When monoclinic Sr4IBr7 [Cm] is calculated with PET-OMAD-S (machine-learned potential), the volume of the unit cell is 901.6 Å³ and the number of formula units Z is 2.